DFT results

As5 Si1 in P2/m, gap: HSE06, wavelength: 589, thickness: 500
functional: r²SCAN with independent particles and HSE06's gap, at long wavelengths
index of refraction n(λ → ∞) at the independent-particle level: 3.37
static birefringence Δn (IPA): 0.303

Au1 In1 Se2 in I-42m, gap: G0W0, wavelength: 248, thickness: 500
functional: r²SCAN with independent particles and G0W0's gap, at long wavelengths
index of refraction n(λ → ∞) at the independent-particle level: 2.62
static birefringence Δn (IPA): 0.051